Computed values

Y2MgTe4 [Fd-3m] was studied in r2SCAN+rVV10, where its net magnetic moment equals 0.00 μB/atom. Within HSE06 hybrid DFT, CaSn₂O₅ (calcium tin oxide) [Cmcm] is found to have a net magnetic moment of 0.00 μB/atom. Hg₂ReF₆ (mercury rhenium fluoride) [Cmmm] was studied in r2SCAN+rVV10, where its net magnetic moment equals 0.00 μB/atom. Within HSE06 hybrid DFT, A15 vanadium-gallium (remark: in its own antiferromagnetic order) is found to have a net magnetic moment of 0.00 μB/atom. Within r2SCAN+rVV10, C12H16Br2CuN4O4 [P21/c] is found to have a net magnetic moment of 0.03 μB/atom. SrSc₂FeO₆ (strontium scandium iron oxide) [R3̄] was studied in HSE06 hybrid DFT, where its net magnetic moment equals 0.20 μB/atom. Within r2SCAN+rVV10, AgAmBr₆ (silver americium bromide) [C2/m] is found to have a net magnetic moment of 0.00 μB/atom. Within r2SCAN meta-GGA, Ag₇In(P₂O₇)₄ [C2] (remark: the magnetic order is undecided) is found to have a net magnetic moment of 0.00 μB/atom. Within r2SCAN meta-GGA, intermetallic La₂Ag₂Al₃ [Cmcm] is found to have a net magnetic moment of 0.06 μB/atom. Within r2SCAN+U, Li₂NiNpO₆ (lithium nickel neptunium oxide) [P1] is found to have a net magnetic moment of 0.10 μB/atom. Within r2SCAN+U, AcCr₃(BO₃)₄ [R32] is found to have a net magnetic moment of 0.15 μB/atom. Within r2SCAN meta-GGA, intermetallic CaNi₄Ir₂ [I4/mmm] is found to have a net magnetic moment of 0.00 μB/atom. Within r2SCAN meta-GGA, Pt2Pd2Ni5 [C2/m] is found to have a net magnetic moment of 0.61 μB/atom. Within r2SCAN meta-GGA, LuOs3B2 [P6/mmm] is found to have a net magnetic moment of 0.00 μB/atom. Y₅Zn₂Se₂ (yttrium zinc selenide) [Cmce] was studied in r2SCAN meta-GGA, where its net magnetic moment equals 0.09 μB/atom. Within r2SCAN+rVV10, Nb₂SiO₇ [P4/mbm] is found to have a net magnetic moment of 0.00 μB/atom.